| compound | space group | functional | result |
|---|---|---|---|
| AlTe | Fm-3m | WC+SOC | DOS near EF (about ±0.2 eV) 0.439 states/eV per atom; Fermi-surface average of vF 9.947 10⁵ m/s |
| tetragonal bismuth oxytelluride | I4/mmm | LDA | DOS near EF (about ±0.2 eV) 0.057 states/eV per atom |